{"formula": "MoPt", "sg": "No. 51", "xc": "r2SCAN+D4", "volume of the conventional unit cell (4 atoms) [Å³]": 60.08}